Computed values

r²SCAN predicts that CaGeN in C2/m has a unit cell volume (Z = 4) of 206.9 Å³.

r²SCAN+U predicts that K$_2$Ti$_4$F$_{13}$ in I4mm, no. 107 has a conventional cell volume (Z = 2) of 526.7 Å³ and a volume per atom of 13.86 Å³.